DFT results

r²SCAN gives CsCuO [I4/mmm] a unit cell volume of 588.0 Å³ and a number of atoms in the cell of 24.